DFT results

PBEsol+U+V gives RbCuF4 (I4/mcm) (element: Cu) an average linear-response Hubbard U of 8.18 eV, an average metal–ligand intersite Hubbard V from linear response of 1.32 eV and a d-orbital contribution to the valence band maximum from PBEsol+U+V of 4 %.